Computed values

Crystal, Method, Remark, Nitride etch rate via the additive pathway normalized to the total nitride etch rate, log₁₀[ER_nitride/(nm/min)], log10 selectivity towards nitride
"HF with trifluoroacetic acid, 240 °C, 3000 Pa", B3LYP-D3(BJ) saddle energies with OrbMol vibrations in Eyring rates, "the pressure is the additive's, beside 1,000 Pa of HF", 0.96, -1.59, 4.32